| Crystal | Space group | Case | Functional | Result |
|---|---|---|---|---|
| HfTi<sub>2</sub>InB | P4/mmm | - | r2SCAN meta-GGA | plasma frequency 1.34 eV; rms Fermi velocity 2.32 ×10⁵ m/s; resistivity times mean free path 68.6 ×10⁻¹⁶ Ω m²; lowest plasma frequency 1.32 eV; highest plasma frequency 1.34 eV; resistivity times mean free path along best axis 67.4 ×10⁻¹⁶ Ω m² |
| RhAuSb<sub>4</sub> | P2<sub>1</sub>/c | - | r2SCAN meta-GGA | states at Fermi level with spin-orbit coupling 0.18 per eV per atom |
| ordered NaMgSb<sub>0.5</sub>As<sub>0.5</sub> | P4mm | superlattice period 1 + 1 | HSE06 hybrid DFT | bulk modulus 33 GPa |
| C<sub>15</sub>H<sub>17</sub>CuN<sub>5</sub>O | P2<sub>1</sub> | - | r2SCAN+rVV10 | field gradient Vzz (Cu) -4.42 ×10²¹ V/m²; field gradient's asymmetry (Cu) 0.96; quadrupole coupling size (Cu) 23.5 MHz; highest NQR line (Cu) 13.4 MHz; field gradient Vzz (O) 11.7 ×10²¹ V/m²; field gradient's asymmetry (O) 0.87 |
| TmWO<sub>4</sub>Cl | P-1 | - | r2SCAN meta-GGA | electron Frohlich coupling 4.01; electron polaron binding 202 meV; electron polaron mass 4.3 m_e; hole Frohlich coupling 5.20; hole polaron binding 265 meV; mean longitudinal polar phonon 48 meV |
| Cs<sub>2</sub>Ba<sub>3</sub>Cu<sub>2</sub>Sb<sub>2</sub>S<sub>10</sub> | C2/m | vacant cesium site (Va<sub>Cs</sub>) | HSE06 hybrid DFT | transition level above valence band (-1/-2) 2.05 eV; transition level below conduction band (-1/-2) 0.36 eV |
| CaGdO(BO<sub>3</sub>) | Pnma | - | r2SCAN meta-GGA | hole mass (along c) 2.2 m_e; hole mass (along a) 3.7 m_e; hole mass (along b) 12 m_e |
| Li<sub>3</sub>LaBi<sub>2</sub> | P-3m1 | 600 K | r2SCAN meta-GGA | cubic forces at classical thermal displacements percent of harmonic 29; four phonon percent of heat carrying phonons scattering 37; tunnelling percent of conductivity 8 |